monoclinic RbMg₈Se₈Br (space group Pm); r2SCANh; unit cell volume 501.8 Å³; number of atoms in the cell 18
monoclinic Sc₄SnGeSe₂ (space group P2/m); vdW-DF3-opt2; unit cell volume (8 atoms) 171.0 Å³; volume per atom 21.38 Å³
monoclinic Cr₈PaTiSn₇As₇O₄₈ (space group C2); r2SCAN+U; unit cell volume 1518 Å³; number of atoms in the cell 144; volume per atom 10.54 Å³
Sc2Zn3Ga3 (space group Pmmm); DFT-r2SCAN; unit cell volume (8 atoms) 131.7 Å³
cubic double perovskite Sr₂MnTeO₆; HSE12s (remark: not the ground state); unit cell volume (Z = 4) 513.7 Å³
tetragonal ScZr₂Al (space group I4/mmm); DFT-r2SCAN; unit cell volume (8 atoms) 169.3 Å³
epsilon-FeSi (space group P213); r2SCAN+rVV10; unit cell volume (8 atoms) 85.12 Å³
Ca3LaSe4 (space group Cmmm); DFT-r2SCAN; unit cell volume 428.1 Å³; number of formula units Z 2; volume per atom 26.76 Å³
cubic Y₂C₃ (space group I-43d); PET-OMat-S (machine-learned potential); unit cell volume 559.5 Å³; number of formula units Z 8; volume per atom 13.99 Å³
orthorhombic Mn₅Fe (space group Cmmm); DFT-r2SCAN (remark: doubtful); unit cell volume 155.6 Å³; number of atoms in the cell 12
Ta2V3Mn (space group R-3m); SG4; unit cell volume (hexagonal axes, 18 atoms) 255.9 Å³
tetragonal YOF (space group P4/nmm); SevenNet-l3i5+D3(BJ) (machine-learned potential); unit cell volume 81.41 Å³; number of formula units Z 2
monoclinic CsBa₂YCl₈ (space group P2/m); r2SCAN+rVV10; unit cell volume 384.5 Å³; number of atoms in the cell 12; volume per atom 32.04 Å³
trigonal Ba₂InSn₆ (space group P-3m1); DFT-r2SCAN; unit cell volume (9 atoms) 280.2 Å³
alpha-CdSO4 (space group Pmn21); DFT-r2SCAN; unit cell volume 147.0 Å³; number of atoms in the cell 12; volume per atom 12.25 Å³
orthorhombic CsAuS (space group Cmcm); DFT-PBEsol; unit cell volume 391.1 Å³; number of atoms in the cell 12